{"compound": "TiAlLa3S7(11-20) slab", "space_group": "P6_3", "system": "La-terminated, with LaS2 beneath, from the bulk band edges", "method": "DFT-r2SCAN", "surface ionization energy [eV]": 2.72}
{"compound": "Ni(BF4)F", "space_group": "C2/c", "system": "(100) surface, ending in F over NiBF3, from the bulk band edges", "method": "DFT-HSE06", "surface ionization energy [eV]": 9.22}